First-principles data

LaAuSb (P3m1, No. 156) / r²SCAN+rVV10 / magnitude of e²qQ/h at the Sb site 145 MHz / highest pure quadrupole resonance frequency of antimony 43.6 MHz
BaCu2As4 (Fddd) / DFT (r2SCAN) / magnitude of e²qQ/h at the Cu site 9.68 MHz / highest pure quadrupole resonance frequency of copper 4.84 MHz / electric field gradient (EFG) V_zz at arsenic nuclei -24.1 ×10²¹ V/m² / electric field gradient asymmetry η at the arsenic nucleus 0.70 / magnitude of e²qQ/h at the As site 181 MHz / highest pure quadrupole resonance frequency of arsenic 97.7 MHz
HfTa3C2 (P-3m1, No. 164) / DFT (r2SCAN) / magnitude of e²qQ/h at the Ta site 455 MHz / highest pure quadrupole resonance frequency of tantalum 97.6 MHz